Calculated properties

Sr<sub>3</sub>Ta<sub>6</sub>Si<sub>4</sub>O<sub>26</sub> (P-62m) by r²SCAN -> vibrational free energy F<sub>vib</sub> at T = 50 K 75 meV/atom, vibrational free energy F<sub>vib</sub> at T = 100 K 73 meV/atom, vibrational free energy F<sub>vib</sub> at T = 200 K 63 meV/atom, vibrational free energy F<sub>vib</sub> at T = 298 K 45 meV/atom, vibrational free energy F<sub>vib</sub> at T = 600 K -43 meV/atom, vibrational free energy F<sub>vib</sub> at T = 1000 K -213 meV/atom
CoNi<sub>7</sub> (Fm-3m) by r²SCAN -> vibrational free energy F<sub>vib</sub> at T = 50 K 40 meV/atom, vibrational free energy F<sub>vib</sub> at T = 100 K 38 meV/atom, vibrational free energy F<sub>vib</sub> at T = 200 K 25 meV/atom, vibrational free energy F<sub>vib</sub> at T = 298 K 3 meV/atom, vibrational free energy F<sub>vib</sub> at T = 600 K -108 meV/atom, vibrational free energy F<sub>vib</sub> at T = 1000 K -314 meV/atom
inverse spinel CuFe<sub>2</sub>O<sub>4</sub> (Imma) by r2SCAN+U -> vibrational free energy F<sub>vib</sub> at T = 50 K 65 meV/atom, vibrational free energy F<sub>vib</sub> at T = 100 K 64 meV/atom, vibrational free energy F<sub>vib</sub> at T = 200 K 56 meV/atom, vibrational free energy F<sub>vib</sub> at T = 298 K 40 meV/atom, vibrational free energy F<sub>vib</sub> at T = 600 K -44 meV/atom, vibrational free energy F<sub>vib</sub> at T = 1000 K -211 meV/atom
BaLaCuO4 (I4mm) by r²SCAN -> vibrational free energy F<sub>vib</sub> at T = 50 K 49 meV/atom, vibrational free energy F<sub>vib</sub> at T = 100 K 46 meV/atom, vibrational free energy F<sub>vib</sub> at T = 200 K 34 meV/atom, vibrational free energy F<sub>vib</sub> at T = 298 K 12 meV/atom, vibrational free energy F<sub>vib</sub> at T = 600 K -93 meV/atom, vibrational free energy F<sub>vib</sub> at T = 1000 K -291 meV/atom